First-principles data

hybrid DFT (HSE06) predicts that triclinic Hf$_{2}$O$_{7}$Tm$_{2}$ [#1] (remark: 4f moments left out) has a net moment of 0.00 μB/atom.